Calculated properties

orthorhombic zirconium platinum silicide (Zr3Pt4Si4) (Immm, no. 71) / PBE / unit cell volume (22 atoms) 362.6 Å³
hexagonal Ba3O3S4Ta2 (P63, no. 173) / SevenNet-0 (machine-learned potential) / unit cell volume 581.0 Å³ / number of atoms in the cell 24
orthorhombic Nb3Ti2Mo intermetallic (Amm2, no. 38) / r2SCAN+D3(BJ) / unit cell volume (12 atoms) 202.5 Å³
monoclinic Cd3SeTe2 (Cc, no. 9) / HSE06 / unit cell volume (Z = 4) 794.4 Å³
GdCd4O(BO3)3 (Cm) / B3LYP / unit cell volume 448.6 Å³ / number of formula units Z 2 / volume per atom 12.46 Å³
rhombohedral I2Sn2Te (R-3m, no. 166) / r2SCAN+rVV10 / unit cell volume (hexagonal axes, 15 atoms) 556.0 Å³ / volume per atom 37.07 Å³
Na3LaAs2 (C2/m) / PET-OMAD-S (machine-learned potential) / unit cell volume (12 atoms) 283.9 Å³
Cs2BaMnBr6 (P-3m1) / MACE-MPA-0 (machine-learned potential) / unit cell volume 433.7 Å³ / number of formula units Z 1
Sr2HfFeO6 (Fm-3m) / r²SCAN / unit cell volume 482.5 Å³ / number of formula units Z 4
rhombohedral TaIrPtAl intermetallic (R3m, no. 160) / MACE-MPA-0 (machine-learned potential) (remark: doubtful: it relaxed to a cell whose proportions differ from the given one's by over 8%) / unit cell volume (hexagonal axes, Z = 3) 191.9 Å³ / volume per atom 15.99 Å³
monoclinic titanium niobium nitride (Ti2NbN3) (C2/m, no. 12) / LDA / unit cell volume 114.3 Å³ / number of formula units Z 2
Rb2CuBrF6 (I4/mmm) / r²SCAN / unit cell volume (20 atoms) 363.2 Å³
tetragonal GeIn4Sb2Se (I-42m, no. 121) / CAM-B3LYP / unit cell volume (Z = 2) 515.8 Å³
YCu (Cmcm) / r²SCAN / unit cell volume (Z = 4) 172.3 Å³ / volume per atom 21.54 Å³
HfZrO4 (Pc) / PET-OMat-S (machine-learned potential) / unit cell volume (12 atoms) 142.2 Å³ / volume per atom 11.85 Å³
monoclinic BaTi3Ga5 intermetallic (C2/m, no. 12) / r²SCAN / unit cell volume 2877 Å³ / number of atoms in the cell 144 / volume per atom 19.98 Å³